Calculated properties

Q: What does r²SCAN give for a (001)-oriented surface of rutile NbO2 in P42/mnm, No. 136 (top layer NbO2, then NbO2)?
A: The outer atoms move out from slab middle (Nb) is -0.29 Å and the outer atoms move out from slab middle (O) is 0.02 Å.

Q: What does r²SCAN give for a (11-1)-oriented surface of NbGdO4 in C2/c, No. 15 (top layer O, then Gd)?
A: The outer atoms move out from slab middle (O) is 0.07 Å.

Q: What does r²SCAN+rVV10 give for a (001)-oriented surface of BaSb2F12 in P-1, No. 2 (top layer F, then F and F)?
A: The outer atoms move out from slab middle (F) is 0.00 Å.

Q: What does r²SCAN give for the (101) surface of CaLaSn in I4/mmm (ending in half a plane of Ca over La)?
A: The outer atoms move out from slab middle (Ca) is 0.21 Å.

Q: What does r²SCAN+rVV10 give for a (100)-oriented surface of EuCsBr3 in Pnma, No. 62 (top layer 2 Br, then Cs)?
A: The outer atoms move out from slab middle (Br) is -0.27 Å.

Q: What does r²SCAN give for the (001) surface of Be2Sn2As3P in C2 (ending in half a plane of As over Sn)?
A: The outer atoms move out from slab middle (As) is -0.30 Å.

Task: estimate the r²SCAN result for the (001) surface of Hf3B4 in Immm (ending in Hf over B).
Answer: outer atoms move out from slab middle (Hf) -0.07 Å

Task: estimate the r²SCAN result for a (110)-oriented surface of Zn4AuPt2 in Cmmm, No. 65 (top layer half a plane of Zn, then Zn and Pt).
Answer: outer atoms move out from slab middle (Zn) -0.08 Å

Task: estimate the r²SCAN result for a (101)-oriented surface of PtNb in Pmma, No. 51 (top layer Nb, then Pt).
Answer: outer atoms move out from slab middle (Nb) -0.26 Å

Q: What does r²SCAN give for the (111) surface of Pt2NiGe in Fmmm (ending in Pt over PtGe)?
A: The outer atoms move out from slab middle (Pt) is -0.14 Å.

Task: estimate the r²SCAN result for a (111)-oriented surface of CoFe in Fd-3m, No. 227 (top layer Fe, then Co).
Answer: outer atoms move out from slab middle (Fe) -0.12 Å

Task: estimate the r²SCAN result for a (100)-oriented surface of FeB-type ZrSi (top layer Zr, then Si).
Answer: outer atoms move out from slab middle (Zr) -0.28 Å

Q: What does r²SCAN give for a (001)-oriented surface of ZnBa2N2 in I4/mmm, No. 139 (top layer Ba, then N)?
A: The outer atoms move out from slab middle (Ba) is 0.23 Å.

Q: What does r²SCAN give for a (001)-oriented surface of FeTaP in Pnma, No. 62 (top layer Fe, then P)?
A: The outer atoms move out from slab middle (Fe) is -0.23 Å.

Task: estimate the r²SCAN result for a (110)-oriented surface of Pt12Si5 in I4/m, No. 87 (top layer Pt, then Si).
Answer: outer atoms move out from slab middle (Pt) -0.24 Å

Task: estimate the r²SCAN result for a (10-10)-oriented surface of CaCu5-type Pt5Nd (top layer half a plane of NdPt, then Pt).
Answer: outer atoms move out from slab middle (Pt) -0.09 Å and outer atoms move out from slab middle (Nd) -0.40 Å

Q: What does r²SCAN give for a (100)-oriented surface of NiNbGe in Pnma, No. 62 (top layer Nb, then Ni)?
A: The outer atoms move out from slab middle (Nb) is -0.41 Å.

Q: What does r²SCAN+rVV10 give for a (100)-oriented surface of antiperovskite PbSr3O (top layer half a plane of Sr2O, then SrPb)?
A: The outer atoms move out from slab middle (Sr) is -0.17 Å and the outer atoms move out from slab middle (O) is -0.21 Å.

Q: What does r²SCAN give for a (110)-oriented surface of fcc In (top layer half a plane of In, then In)?
A: The outer atoms move out from slab middle (In) is -0.29 Å.

Q: What does r²SCAN give for a (10-10)-oriented surface of InCuY in P-62m, No. 189 (top layer half a plane of InCuY, then In)?
A: The outer atoms move out from slab middle (In) is 0.09 Å, the outer atoms move out from slab middle (Cu) is -0.24 Å and the outer atoms move out from slab middle (Y) is -0.24 Å.

Q: What does r²SCAN+rVV10 give for a (10-14)-oriented surface of Bi2Te3-type In2Te3 in R-3m, No. 166 (top layer Te, then In, Te, Te and In)?
A: The outer atoms move out from slab middle (Te) is 0.14 Å.

Q: What does r²SCAN give for a (001)-oriented surface of HfY2O5 in Cmcm, No. 63 (top layer Y, then O)?
A: The outer atoms move out from slab middle (Y) is -0.26 Å.

Q: What does r²SCAN give for the (110) surface of rock-salt InAs in Fm-3m (ending in half a plane of InAs over InAs)?
A: The outer atoms move out from slab middle (As) is -0.05 Å and the outer atoms move out from slab middle (In) is -0.27 Å.

Task: estimate the r²SCAN result for a (101)-oriented surface of RhNb in P4/mmm, No. 123 (top layer RhNb, then RhNb).
Answer: outer atoms move out from slab middle (Nb) -0.10 Å and outer atoms move out from slab middle (Rh) -0.08 Å

Task: estimate the r²SCAN+rVV10 result for a (05-54)-oriented surface of InGdBa3S6 in R-3c, No. 167 (top layer S, then S and S).
Answer: outer atoms move out from slab middle (S) -0.04 Å

Q: What does r²SCAN give for a (010)-oriented surface of Ti2CaO5 in Pbam, No. 55 (top layer half a plane of Ti2O2, then O)?
A: The outer atoms move out from slab middle (Ti) is -0.37 Å and the outer atoms move out from slab middle (O) is -0.67 Å.

Task: estimate the r²SCAN+rVV10 result for a (11-20)-oriented surface of ordered Hg0.5Cd0.5Te in P3m1, No. 156 (top layer HgCdTe2, then HgCdTe2).
Answer: outer atoms move out from slab middle (Hg) -0.60 Å, outer atoms move out from slab middle (Te) 0.20 Å and outer atoms move out from slab middle (Cd) -0.62 Å

Q: What does r²SCAN+rVV10 give for a (10-10)-oriented surface of Bi2CoTm6 in P-62m, No. 189 (top layer Tm, then Bi)?
A: The outer atoms move out from slab middle (Tm) is -0.25 Å.

Q: What does r²SCAN+rVV10 give for a (001)-oriented surface of orthorhombic CuGeO3 (top layer O, then Ge and 2 O)?
A: The outer atoms move out from slab middle (O) is -0.04 Å.

Task: estimate the r²SCAN+rVV10 result for a (101)-oriented surface of n = 2 Ruddlesden–Popper Hf2Ba3S7 (top layer half a plane of Ba, then S).
Answer: outer atoms move out from slab middle (Ba) -0.47 Å

Q: What does r²SCAN give for a (0001)-oriented surface of RbCdCO3F in P-6m2, No. 187 (top layer half a plane of RbF, then CdCO3)?
A: The outer atoms move out from slab middle (Rb) is 0.02 Å and the outer atoms move out from slab middle (F) is -0.18 Å.

Task: estimate the r²SCAN+U result for the (01-12) surface of BaCo2(AsO4)2 in R-3 (ending in O over Co).
Answer: outer atoms move out from slab middle (O) 0.00 Å